Calculated properties

According to r2SCAN, MgCm2IrO6 (P21/c) has a M_tot of 13 μB per formula unit, a saturation magnetic polarisation Js of 1.26 T and a DOS spin polarization at EF of 100 %. According to r²SCAN+rVV10, Rb2AgCmBr6 (Fm-3m) has a M_tot of 0.00 μB per formula unit. At the r²SCAN+rVV10 level, FrCmSe4 (P4/nbm) shows a M_tot of 0.00 μB per formula unit.